DFT results

With RPBE, we obtain for HfN (F-43m, no. 216) a unit cell volume of 120.6 Å³ and a number of atoms in the cell of 8. With PET-OMAD-S (machine-learned potential), we obtain for Nb2VC3 (P-3m1, no. 164) a unit cell volume (Z = 1) of 61.59 Å³. With GGA-PBEsol, we obtain for Pt3SiGe4 (R3m) a unit cell volume (hexagonal axes) of 461.7 Å³, a number of atoms in the cell of 24 and a volume per atom of 19.24 Å³. With r2SCANh, we obtain for CdI2-type CoBr2 a unit cell volume of 77.76 Å³ and a number of atoms in the cell of 3. With r²SCAN, we obtain for Li2Zn3SnS6 (P-42_1m, no. 113) a unit cell volume of 495.6 Å³ and a number of formula units Z of 2. Calculations on LiNbIrGa (F-43m) with GGA-PBEsol yield a unit cell volume (16 atoms) of 227.3 Å³. Calculations on InAl3N4 (P-43m, no. 215) with r²SCAN yield a unit cell volume of 92.56 Å³ and a number of formula units Z of 1. With GGA-PBE, we obtain for TiNiGe half-Heusler a unit cell volume (12 atoms) of 181.8 Å³ and a volume per atom of 15.15 Å³. Calculations on CuBe4O5 (P-4m2, no. 115) with r2SCAN+U yield a unit cell volume (20 atoms) of 151.2 Å³ and a volume per atom of 7.560 Å³. With PET-MAD-S 1.6 (machine-learned potential), we obtain for Ir4Zn3Si (I4/mmm, no. 139) a unit cell volume of 212.4 Å³ and a number of formula units Z of 2. With HSE06+D3, we obtain for La2SnBr2 (R-3m) a unit cell volume (hexagonal axes, Z = 3) of 543.5 Å³. Calculations on RbLi2CuS2 (P-6m2, no. 187) with GGA-PBE yield a unit cell volume (6 atoms) of 125.4 Å³. Calculations on CaRhP (P213) with r²SCAN yield a unit cell volume (Z = 4) of 234.6 Å³. With r2SCAN+U, we obtain for Gd6PuO12 (R-3, no. 148) a unit cell volume (hexagonal axes) of 831.6 Å³ and a number of formula units Z of 3. Calculations on NaCa2Cd (Fm-3m) with r²SCAN yield a unit cell volume (Z = 4) of 506.1 Å³ and a volume per atom of 31.63 Å³. With PET-OMat-S (machine-learned potential), we obtain for Ge2SiC (P-4m2, no. 115) a unit cell volume (Z = 1) of 67.11 Å³ and a volume per atom of 16.78 Å³.